Calculated properties

compound	space group	system	functional	remark	result
trigonal AcNiRhO6	P312, no. 149	-	r2SCAN+U	-	E_form -1.66 eV/atom
orthorhombic ordered Si0.5Ge0.5	Fmmm, no. 69	P = 2 GPa	GGA-PBEsol	-	atomic volume 21.9 Å³/atom
tetragonal Rb3MnH5	I4/mcm, no. 140	(110) face, Rb-terminated, with 2 H beneath, from the bulk band edges	HSE	-	surface electron affinity χ 0.07 eV
rhombohedral ordered Cd0.25Hg0.75Se	R3m, no. 160	P = 0.5 GPa	r2SCAN+D3(BJ)	-	theoretical band gap 0.00 eV
trigonal Hf2ZrS4Se2	P3m1, no. 156	-	r2SCAN+D3(BJ)	-	lowest zone-center optical phonon frequency (negative if imaginary) 19.25 1/cm
tetragonal Ti2WRu	P4/mmm, no. 123	-	r²SCAN	-	Bader partial charge averaged over Ti sites 1.29 e; Bader partial charge averaged over W sites -1.14 e; Bader partial charge averaged over Ru sites -1.44 e
α-VO(HPO4)·2H2O	-	-	r2SCAN+U+rVV10	-	⟨μ_spin(V)⟩ including induced moments 1 Bohr magnetons
monoclinic BiSb3Te6	Cm, no. 8	tellurium-on-bismuth antisite, in the growth environment that most promotes this defect	r2SCAN+rVV10 with HSE06 band edges	-	energy of formation for net charge +1 with the electron chemical potential at the VBM 0.36 eV; energy of formation for net charge 0 with the electron chemical potential at the VBM 0.78 eV; energy of formation for net charge -1 with the electron chemical potential at the VBM 1.38 eV; energy of formation for net charge -2 with the electron chemical potential at the VBM 2.04 eV; energy of formation for net charge -3 with the electron chemical potential at the VBM 2.69 eV
Y8GeTe4S3	R-3m	-	r2SCAN+rVV10	-	N(E_F) with SOC 0.41 per eV per atom
triclinic Na2UW2O10	P-1, no. 2	conduction electrons	r2SCAN with spin–orbit coupling	The electrons are so heavy that they may hop rather than move in bands, which the calculation assumes	thermopower at 600 K for a doping level of 1e+18 cm⁻³ -761 μV/K; thermopower at 600 K for a doping level of 1e+19 cm⁻³ -562 μV/K; thermopower at 600 K for a doping level of 1e+20 cm⁻³ -363 μV/K; thermopower at 600 K for a doping level of 1e+21 cm⁻³ -155 μV/K
rhombohedral Rb6PaO6	R-3, no. 148	-	r²SCAN	-	plasma frequency 0.60 eV; RMS Fermi velocity 0.60 ×10⁵ m/s; ρλ 90.4 ×10⁻¹⁶ Ω m²; lowest free-carrier plasma energy 0.56 eV; maximum plasma frequency 0.66 eV; ρ_0λ along the best axis 76.1 ×10⁻¹⁶ Ω m²
rhombohedral EuY2Cu2Al7	R-3m, no. 166	-	r²SCAN	-	magnetic moment per atom 0.00 μB per atom